r²SCAN+rVV10 run on Ba6BiSe4 (Cmcm), (130) surface, ending in half a plane of BaBi over Ba finished: E_surf = 0.45 J/m²